[r²SCAN+SOC] CsS2Tb in #166, electrons: Seebeck coefficient S at T = 300 K and doping concentration 1e+18 cm⁻³ = -514 μV/K, Seebeck coefficient S at T = 300 K and doping concentration 1e+19 cm⁻³ = -318 μV/K, Seebeck coefficient S at T = 300 K and doping concentration 1e+20 cm⁻³ = -139 μV/K, Seebeck coefficient S at T = 300 K and doping concentration 1e+21 cm⁻³ = -36 μV/K
[HSE06+SOC] Ba6TeSe2S3 in C2/m, holes: Seebeck coefficient S at T = 300 K and doping concentration 1e+18 cm⁻³ = 481 μV/K, Seebeck coefficient S at T = 300 K and doping concentration 1e+19 cm⁻³ = 286 μV/K, Seebeck coefficient S at T = 300 K and doping concentration 1e+20 cm⁻³ = 110 μV/K, Seebeck coefficient S at T = 300 K and doping concentration 1e+21 cm⁻³ = 23 μV/K
[HSE06+SOC] AsCuGeS in #160, electrons: Seebeck coefficient S at T = 300 K and doping concentration 1e+18 cm⁻³ = -218 μV/K, Seebeck coefficient S at T = 300 K and doping concentration 1e+19 cm⁻³ = -115 μV/K, Seebeck coefficient S at T = 300 K and doping concentration 1e+20 cm⁻³ = -85 μV/K
[HSE06+SOC] BBaF3O in #14, electrons: Seebeck coefficient S at T = 300 K and doping concentration 1e+18 cm⁻³ = -410 μV/K, Seebeck coefficient S at T = 300 K and doping concentration 1e+19 cm⁻³ = -218 μV/K, Seebeck coefficient S at T = 300 K and doping concentration 1e+20 cm⁻³ = -74 μV/K, Seebeck coefficient S at T = 300 K and doping concentration 1e+21 cm⁻³ = -35 μV/K
[HSE06+SOC] Ag2MgSe4Si in #121, electrons: Seebeck coefficient S at T = 300 K and doping concentration 1e+18 cm⁻³ = -275 μV/K, Seebeck coefficient S at T = 300 K and doping concentration 1e+19 cm⁻³ = -108 μV/K, Seebeck coefficient S at T = 300 K and doping concentration 1e+20 cm⁻³ = -28 μV/K
[HSE06+SOC] BGO (bismuth orthogermanate), holes: Seebeck coefficient S at T = 300 K and doping concentration 1e+18 cm⁻³ = 644 μV/K, Seebeck coefficient S at T = 300 K and doping concentration 1e+19 cm⁻³ = 446 μV/K, Seebeck coefficient S at T = 300 K and doping concentration 1e+20 cm⁻³ = 252 μV/K, Seebeck coefficient S at T = 300 K and doping concentration 1e+21 cm⁻³ = 86 μV/K
[HSE06+SOC] wurtz-kesterite Li2S4SnZn, electrons: Seebeck coefficient S at T = 300 K and doping concentration 1e+18 cm⁻³ = -381 μV/K, Seebeck coefficient S at T = 300 K and doping concentration 1e+19 cm⁻³ = -194 μV/K, Seebeck coefficient S at T = 300 K and doping concentration 1e+20 cm⁻³ = -66 μV/K, Seebeck coefficient S at T = 300 K and doping concentration 1e+21 cm⁻³ = -53 μV/K
[r²SCAN+SOC] AgInTe4Zn2 in #121, electrons: Seebeck coefficient S at T = 300 K and doping concentration 1e+18 cm⁻³ = -197 μV/K, Seebeck coefficient S at T = 300 K and doping concentration 1e+19 cm⁻³ = -65 μV/K, Seebeck coefficient S at T = 300 K and doping concentration 1e+20 cm⁻³ = -27 μV/K